First-principles data

PET-MAD-S 1.6 (machine-learned potential) predicts that BeZnS2 [P3m1] has an E_f of -1.09 eV atom⁻¹. r2SCAN gives cubic perovskite CaKH₃ an E_f of -0.48 eV atom⁻¹. r2SCAN gives Ni₃Fe [I4/mmm] an E_f of -0.10 eV atom⁻¹. r2SCAN+rVV10 predicts that RhPt2Bi2Te2 [R3m] has an E_f of -0.22 eV atom⁻¹. r2SCAN+U gives CrLi₃O₂F₂ [R3̄m] an E_f of -2.79 eV atom⁻¹. PBE gives 2H-BaMnO3 [P63/mmc] an E_f of -2.31 eV atom⁻¹. r2SCAN gives Na₃ZnO₅P [Pna2₁] an E_f of -2.18 eV atom⁻¹. PBE predicts that CrAlNa₂O₄ [Pmc2₁] has an E_f of -2.17 eV atom⁻¹. r2SCAN predicts that Yb2CdPb [P4/mmm] has an E_f of -0.56 eV atom⁻¹. LDA gives beta-NaFeO2-type zinc germanium nitride (remark: doubtful: it includes the strain energy of another functional's geometry) an E_f of -0.46 eV atom⁻¹. PBE gives MgMoO4·H2O [P-1] an E_f of -1.90 eV atom⁻¹. r2SCAN+rVV10 predicts that Mo₃TeSe₄S [P3m1] has an E_f of -0.69 eV atom⁻¹. rev-vdW-DF2 gives RbCuO [I4/mmm] an E_f of -1.05 eV atom⁻¹. r2SCAN+rVV10 predicts that ThPt [Cmcm] has an E_f of -1.27 eV atom⁻¹. r2SCAN gives LaOS [C2/m] an E_f of -2.70 eV atom⁻¹. PBE predicts that TaSiC₂ [P6̄m2] has an E_f of 0.32 eV atom⁻¹. r2SCAN+rVV10 predicts that YBF [Cmcm] has an E_f of -2.28 eV atom⁻¹. r2SCAN+rVV10 gives TlIn3Te2 [P3m1] an E_f of -0.27 eV atom⁻¹. r2SCAN predicts that OsLiO₄ [C2/m] has an E_f of -1.31 eV atom⁻¹. HSE06 gives CsSbB₂O₆ [R3̄] an E_f of -2.09 eV atom⁻¹. PBE gives Sc₂LaS₃ [Immm] an E_f of -1.95 eV atom⁻¹. LDA predicts that CSi₃ [R3m] (remark: doubtful: it includes the strain energy of another functional's geometry) has an E_f of 0.28 eV atom⁻¹. r2SCAN+rVV10 gives NiIBr [P63mc] an E_f of -0.49 eV atom⁻¹. r2SCAN+U gives TiNiBi₂O₆ [Pc] an E_f of -1.92 eV atom⁻¹.